First-principles data

| formula | symmetry | functional | result |
|---|---|---|---|
| vanadium ditelluride (VTe₂) | R3m | rVV10 | cell volume (hexagonal axes) 238.4 Å³; number of formula units Z 3; volume per atom 26.49 Å³ |
| YAl₅N₆ | P-3m1 | LDA | cell volume 109.1 Å³; number of atoms in the cell 12 |